DFT results

Si: the Si(001) surface with 1 Cl and 2 F added, and 1 Si removed, structure e76881 was studied in PBEsol, where its E − E_initial equals 0.51 eV.